Y₂MgCd₂ (I4/mmm) by GGA-PBE -> net moment 0.00 μB/formula unit
BaSrSnS₄ (Ama2) by r2SCAN+rVV10 -> net magnetic moment 0.00 μB/formula unit
FePtCu₂ (P4mm) by DFT-LDA (remark: another spin order may be lower) -> total magnetic moment 2.84 μB per formula unit
CaHg₂Cl₆ (P3̄1m) by r²SCAN -> total spin moment 0.00 μB/formula unit
La₆PbBi (Fm3̄m) by r²SCAN -> net moment per formula unit 0.00 μB
CrPd₂Pt₅ (I4/mmm) by r²SCAN -> net moment 0.00 μB/formula unit
Sb₂TiAlO₆ (Pmm2) by GGA-PBEsol (remark: another spin order may be lower) -> total moment μ_tot 0.68 μB per formula unit
TiSn2O6 (P42/mnm) by HSE -> magnetic moment 0.00 μB per formula unit